{"formula": "Ca4Fe6O13", "sg": "Fmm2", "xc": "PBE+U", "cell volume [Å³]": 1539, "number of atoms in the cell": 92, "volume per atom [Å³]": 16.73}
{"formula": "BaCu4Sb2", "sg": "Cmmm", "xc": "r²SCAN+SOC", "cell volume [Å³]": 297.5, "number of atoms in the cell": 14}
{"formula": "ZnGa4As4S", "sg": "R3m", "xc": "GAM", "cell volume (hexagonal axes) [Å³]": 722.4, "number of formula units Z": 3}
{"formula": "Nb2Te", "sg": "P4/nmm", "xc": "HSE06+D3(BJ)", "cell volume [Å³]": 117.6, "number of formula units Z": 2}
{"formula": "Ba2FeSnO6", "sg": "Fm-3m", "xc": "PBE", "cell volume (40 atoms) [Å³]": 551.7}
{"formula": "Sc3Ga2Al2N7", "sg": "R3m", "xc": "PET-OMAD-S (machine-learned potential)", "cell volume (hexagonal axes) [Å³]": 413.3, "number of formula units Z": 3, "volume per atom [Å³]": 9.841}
{"formula": "BaLa2Ga2As4", "sg": "P-1", "xc": "r2SCAN", "cell volume [Å³]": 501.8, "number of formula units Z": 2}
{"formula": "K2TiH2F8", "sg": "P21/c", "xc": "r2SCAN", "cell volume [Å³]": 361.1, "number of atoms in the cell": 26}
{"formula": "SrPdAgZn", "sg": "R3m", "xc": "r2SCAN", "cell volume (hexagonal axes) [Å³]": 275.2, "number of atoms in the cell": 12, "volume per atom [Å³]": 22.93}
{"formula": "Au3Ga2Al", "sg": "Pmmn", "xc": "r2SCAN", "cell volume (12 atoms) [Å³]": 208.4}
{"formula": "Ti3NbN4", "sg": "R3m", "xc": "r2SCAN", "cell volume (hexagonal axes, Z = 3) [Å³]": 236.6}
{"formula": "Mn2Cu3Al", "sg": "P4mm", "xc": "PBEsol", "cell volume [Å³]": 74.04, "number of atoms in the cell": 6, "volume per atom [Å³]": 12.34}